Crystal & Symmetry & Theory & Remark & Result \\
\hline
orthorhombic CdZn$_4$O$_5$ & Pna2$_1$ & r2SCAN & - & unit cell volume 502.8 Å³; number of atoms in the cell 40 \\
monoclinic Pd$_7$Al$_3$ & C2/m & r2SCAN & - & volume of the conventional unit cell (20 atoms) 288.4 Å³ \\
tetragonal KAu$_3$Cd$_4$ & P4/mmm & r2SCAN & - & volume of the unit cell (8 atoms) 195.3 Å³ \\
monoclinic PdNi$_6$ & C2/m & r2SCAN & - & cell volume 157.7 Å³; number of formula units Z 2 \\
hexagonal CoO & P6$_3$mc & PBEsol & not the ground state & unit cell volume 36.87 Å³; number of atoms in the cell 4 \\
AgBiTe & C2/c & LDA & doubtful: it relaxed to a cell whose proportions differ from the given one's by over 8% & unit-cell volume 641.1 Å³; number of formula units Z 8 \\
orthorhombic Hf$_2$Nb$_3$Ge$_4$ & Pnma & r2SCAN & - & volume of the conventional unit cell (36 atoms) 623.2 Å³ \\
NbNi3 & Pmmn & PBEsol & - & unit-cell volume (8 atoms) 95.16 Å³; volume per atom 11.89 Å³ \\